Ca2ZnGa2 (C2/m) by r2SCAN meta-GGA (remark: metallic, and in good metals electrons carry most of the heat) -> bulk over shear modulus 1.65, longitudinal sound speed 4.61 km/s, transverse sound speed 2.67 km/s, mean sound speed 2.97 km/s, Debye temperature 311 K, minimum lattice thermal conductivity 0.69 W/(m K)
Sc5CoIn4 (#123) by r2SCAN meta-GGA (remark: metallic, and in good metals electrons carry most of the heat) -> bulk over shear modulus 1.86, longitudinal sound speed 4.73 km/s, transverse sound speed 2.64 km/s, mean sound speed 2.94 km/s, Debye temperature 317 K, minimum lattice thermal conductivity 0.73 W/(m K)
Ba3Ga2As4 (#12) by r2SCAN+rVV10 -> bulk over shear modulus 1.91, longitudinal sound speed 3.34 km/s, transverse sound speed 1.86 km/s, mean sound speed 2.07 km/s, Debye temperature 200 K, minimum lattice thermal conductivity 0.42 W/(m K)
defect chalcopyrite CdGa2Te4 (I-4) by r2SCAN+rVV10 -> bulk over shear modulus 1.81, longitudinal sound speed 3.19 km/s, transverse sound speed 1.80 km/s, mean sound speed 2.00 km/s, Debye temperature 188 K, minimum lattice thermal conductivity 0.38 W/(m K)
LiInSiO4 (#62) by r2SCAN meta-GGA -> bulk over shear modulus 1.76, longitudinal sound speed 6.55 km/s, transverse sound speed 3.72 km/s, mean sound speed 4.14 km/s, Debye temperature 554 K, minimum lattice thermal conductivity 1.6 W/(m K)
CaY5Zn6 (Cmmm) by r2SCAN meta-GGA (remark: metallic, and in good metals electrons carry most of the heat) -> bulk over shear modulus 1.67, longitudinal sound speed 4.52 km/s, transverse sound speed 2.61 km/s, mean sound speed 2.89 km/s, Debye temperature 304 K, minimum lattice thermal conductivity 0.67 W/(m K)
DyCu3Ga2 (#191) by r2SCAN meta-GGA (remark: metallic, and in good metals electrons carry most of the heat) -> bulk over shear modulus 2.04, longitudinal sound speed 4.65 km/s, transverse sound speed 2.53 km/s, mean sound speed 2.82 km/s, Debye temperature 337 K, minimum lattice thermal conductivity 0.87 W/(m K)
C28H18Eu2N4O16S2 (#2) by r2SCAN+rVV10 -> bulk over shear modulus 2.33, longitudinal sound speed 4.27 km/s, transverse sound speed 2.23 km/s, mean sound speed 2.50 km/s, Debye temperature 345 K, minimum lattice thermal conductivity 1.0 W/(m K)